Simulation summary

With r2SCAN, we obtain for trigonal BaIr<sub>2</sub>P<sub>2</sub> [P3<sub>2</sub>21] an E(VB) − E(VB−1) of 0.27 eV.
Calculations on MgZnAsBr [P-3m1] (temperature: 900, bands: hse06, carriers: electrons, doping: 19) with AMSET without the carriers' screening of phonons (r2SCAN's bands fitted to HSE06's, with spin-orbit coupling) yield an n-type carrier mobility at 900 K computed with AMSET of 11 cm²/(V s), an electron mobility μ<sub>e</sub> at 900 K along the second-highest-mobility axis (AMSET) of 16 cm²/(V s), a relative contribution of polar optical phonons to electron scattering in the pure crystal at 900 K of 90 %, an inverse electron lifetime due to polar phonons in the impurity-free crystal at 900 K of 313.7 per ps, an AMSET-calculated mobility at 900 K for an electron concentration of 10¹⁹ cm⁻³ of 11 cm²/(V s) and an n-type electrical conductivity from AMSET at a carrier density of 10¹⁹ cm⁻³ and T = 900 K of 17 S/cm.
Calculations on a slab model of the (10-10) surface of Sc<sub>3</sub>RhCu<sub>2</sub> (about 8 Å thick ({211} on the underlying cubic axes), with Ag for the outermost Cu) with HISS+SOC yield a work function of 3.51 eV.
Calculations on rutile (TiO<sub>2</sub>) with G0W0+BSE yield a binding energy E<sub>b</sub> of the lowest-energy direct exciton of 0.247 eV and a BSE refractive index at 589 nm of 2.641. In experiments on TiO2 (P42/mnm), the exciton binding energy is 4 meV (rutile) and the refractive index is 2.58 (rutile, single crystal, at 633 nm).
With r2SCAN, we obtain for tetragonal ordered Ta<sub>0.875</sub>Nb<sub>0.125</sub> [I4/mmm] a reflectivity at 450 nm of 43 %, a reflectivity at 550 nm of 36 %, a reflectivity at 633 nm of 53 % and a reflectivity at 650 nm of 59 %.
With HSE06, we obtain for trigonal K<sub>3</sub>NaMn<sub>2</sub>Cl<sub>9</sub> [P-3m1] a max. abs. magnetic moment per Mn atom (within atomic spheres) of 4.16 μ_B.
With MACE-MPA-0 (machine-learned potential), we obtain for Co2TeSeS2 [Pm] (1 + 1 superlattice) a Θ<sub>D</sub> (elastic) of 390.8 K.
Calculations on Rb3Ho2YS6 [C2/m] with r2SCAN+rVV10 yield an electron effective mass along a of 0.49 m_e, an electron effective mass along the b axis of 0.49 m_e and an electron effective mass perpendicular to the ab plane of 0.67 m_e.
Calculations on triclinic Rb<sub>2</sub>In<sub>2</sub>B<sub>2</sub>P<sub>4</sub>O<sub>16</sub>(OH)<sub>2</sub> [P-1] with r2SCAN yield a Pugh's ductility index (B/G) of 1.96, a compressional wave velocity of 5.34 km/s, a shear wave velocity of 2.94 km/s, an average speed of sound of 3.28 km/s, a Debye temperature of 421 K and an amorphous limit of the lattice thermal conductivity of 1.2 W m-1 K-1.
Calculations on a vacancy on the S sublattice in cubic spinel AgIn<sub>5</sub>S<sub>8</sub> [F-43m] (site 16e at 0.87 0.87 0.87, in the growth that favours it most) with r2SCAN with HSE06 band edges (remark: further charges may be stable) yield a formation energy E<sub>f</sub> of the defect with charge +2 for a Fermi level at the top of the valence band of -1.37 eV, a formation energy E<sub>f</sub> of the defect with charge +1 for a Fermi level at the top of the valence band of -0.47 eV and a formation energy E<sub>f</sub> of the defect with charge 0 for a Fermi level at the top of the valence band of 0.47 eV.
With r2SCAN, we obtain for Cs2SrP2O6 [R-3m] an O quadrupolar coupling magnitude of 4.75 MHz and a position of the highest-frequency peak in the oxygen NQR spectrum of 1.41 MHz.
Calculations on Na2TeI6 [P-31m] (on the lattice of Ag2TeI6) with HSE06+D3 (remark: without LO-TO splitting) yield a top zone-centre optical mode of 190 1/cm.
Calculations on Mo3Al8 [C2/m] (at 600 K) with r2SCAN yield a cubic anharmonic force as a percentage of the harmonic force at classical thermal displacements of 16, a % of heat-carrying phonon scattering from 4ph processes of 6 and a coherence contribution to lattice thermal conductivity in percent of 7.
With PBEsol, we obtain for a neutral Co-on-Na antisite in orthorhombic Na<sub>2</sub>CoSe<sub>2</sub> [Ibam] (30-atom cell, from the pure elements) (remark: not the ground state) a defect formation energy of 2.51 eV.
With r2SCAN, we obtain for orthorhombic Sr<sub>2</sub>ScGaO<sub>5</sub> [Cmc2<sub>1</sub>] a V<sub>zz</sub> at the Sc nucleus of 2.72 ×10²¹ V/m², an electric field gradient asymmetry η at the scandium nucleus of 0.67, a Sc quadrupolar coupling magnitude of 14.5 MHz, a position of the highest-frequency peak in the scandium NQR spectrum of 2.95 MHz, a V<sub>zz</sub> at the Ga nucleus of 6.60 ×10²¹ V/m² and an electric field gradient asymmetry η at the gallium nucleus of 0.59.
With r2SCAN+rVV10, we obtain for triclinic C<sub>20</sub>H<sub>20</sub>N<sub>4</sub>O<sub>6</sub>S<sub>2</sub> [P-1] a mean atomic volume of 9.2 Å³/atom.
With r2SCAN+rVV10, we obtain for amorphous Sb<sub>47</sub>Te<sub>53</sub> (at.%) (remark: a learned potential made the glass) a dens. of 5.90 g cm⁻³.
With r2SCAN+U, we obtain for layered double perovskite La<sub>2</sub>CuSnO<sub>6</sub> a Cu-site μ<sub>spin</sub> magnitude (incl. SOC) of 0.62 μ_B.
With r2SCAN, we obtain for SrFeIrP2 [I-4m2] a NN Fe–P separation of 2.31 angstrom, a NN Ir–P separation of 2.31 angstrom and a NN Sr–P separation of 3.28 angstrom.
Calculations on HfTa11C6 [P-3m1] with r2SCAN, intrinsic part, bands filled at 300 K yield a σ<sub>SH</sub> (r2SCAN, spin ∥ spin current) of 82 ħ/e S/cm and a spin-Hall conductivity (SHC) at the r²SCAN level of -1126 ħ/e S/cm.
Calculations on Pd2Au3 [P4/mmm] with r2SCAN yield a computed band gap with SOC of 0.00 eV.
Calculations on orthorhombic PbDyCuSe<sub>3</sub> [Pnma] with HSE06 (remark: 4f levels left out) yield a computed smallest direct band-gap energy E<sub>g</sub>,dir of 2.14 eV.
With r2SCAN, we obtain for a-Si<sub>0.6</sub>La<sub>0.4</sub>O<sub>1.1</sub>N<sub>0.47</sub> on top of 4H-SiC (remark: a learned potential made the glass) a density of the dielectric of 4.36 g cm⁻³ and a high-frequency dielectric constant of the insulator of 3.59.
With HSE06, we obtain for orthorhombic Nb<sub>8</sub>Sn<sub>3</sub>AuC<sub>4</sub> [Imm2] (at 3 GPa) a near-Fermi-level density of states (DOS, window half-width ≈ 0.4 eV) of 0.384 states/eV per atom.
Calculations on UCs5Se5 [No. 12] with r2SCAN+rVV10 yield a U-site μ<sub>spin</sub> magnitude (incl. SOC) of 1.26 μ_B.
Calculations on rhombohedral Tl<sub>2</sub>BiU<sub>3</sub>O<sub>12</sub> [R-3m] with r2SCAN yield an E above hull of 94 meV/atom, an E<sub>coh</sub> per atom of 5.62 eV atom⁻¹, a mass per unit volume of 7.04 g cm⁻³ and a ΔE<sub>f</sub> with SOC of -2.454 eV atom⁻¹.
Calculations on monoclinic NaLi<sub>2</sub>Fe(CO<sub>3</sub>)(PO<sub>4</sub>) [P2<sub>1</sub>] with r2SCAN+U yield a hole effective mass along the a axis of 4.2 m_e.
Calculations on Tb-site Mg in monoclinic Tb<sub>3</sub>ONSe<sub>2</sub> [C2/m] (site 4i at 0.19 0 0.68) with r2SCAN with HSE06 band edges (remark: further charges may be stable) yield a ZPL position for electron capture by a center of charge 0 of 2.36 eV, a lattice reorganization energy λ (e⁻ capture, initial q = 0) of 0.53 eV, a mean phonon energy ħω for electron capture at q = 0 of 36 meV, a lower limit of the Huang-Rhys parameter for electron capture at q = 0 of 14.5, a classical barrier for nonradiative electron capture in the 0 charge state of 1.59 eV and an emission peak energy for radiative electron capture in charge state 0 of 1.83 eV.
Calculations on tetragonal Sc<sub>4</sub>SbTe<sub>3</sub> [I4/mmm] with PBEsol with spin–orbit coupling yield a superconducting gap parameter Δ of 0.13 meV, a relative spread of SC gap values of 72 %, a London length λ<sub>L</sub> of 57 nm, a coherence length of 550 nm, an electronic specific heat coefficient γ including electron-phonon enhancement of 17 mJ/(K² mol of formula units) and an electronic density of states N(E<sub>F</sub>) for both spin directions of 0.61 per eV per atom.
With r2SCAN+rVV10 with HSE06 band edges, we obtain for ScAlN<sub>2</sub>(010) [Pmc2<sub>1</sub>] [wurtzite (10-10)] grown on SiO<sub>2</sub>(001) [I-42d] a VBO (ScAlN<sub>2</sub> relative to SiO<sub>2</sub>) of 2.08 eV and a CBO (ScAlN<sub>2</sub> relative to SiO<sub>2</sub>) of -1.53 eV.
Calculations on a CsPbBr<sub>3</sub>(110) [Pm-3m]/Ge(110) [Fd-3m] stack, lattice match 2 with r2SCAN+rVV10 yield a work of separation per unit area of 0.555 J/m², a minimum atom–atom distance between film and substrate of 2.50 angstrom and an interface dipole of 0.0774 eV.
With r2SCAN+rVV10, we obtain for amorphous Ti65Bi20Pb15 oxide (remark: a learned potential made the glass; this method failed its lab check; its conductivities tend to be low) an AF thermal conductivity at 600 K of 0.893 W m-1 K-1.